First-principles data

MgVS2 [#166], temperature: 300, grain: 20 / r2SCAN+rVV10 / proportion of heat-carrying phonon scattering due to four-phonon interactions in an r2SCAN BTE calculation at 300 K 16.8 % / phonon mean free path at 50% cumulative lattice thermal conductivity at 300 K (BTE, r2SCAN) 20.3 nm
LuMgCrO4 [#74], temperature: 300 / r²SCAN / proportion of heat-carrying phonon scattering due to four-phonon interactions in an r2SCAN BTE calculation at 300 K 3.9 % / phonon mean free path at 50% cumulative lattice thermal conductivity at 300 K (BTE, r2SCAN) 216.1 nm